Q: What does r2SCAN give for Ag6Ga (space group R-3m)?
A: The Ag-4d N(E_F) per eV per Ag atom is 0.048, the Ga-4s N(E_F) per eV per Ga atom is 0.10 and the Ga-4p N(E_F) per eV per Ga atom is 0.64.

Q: What does r2SCAN give for ScO (space group Fm-3m)?
A: The Sc-3d N(E_F) per eV per Sc atom is 0.81 and the O-2p N(E_F) per eV per O atom is 0.070.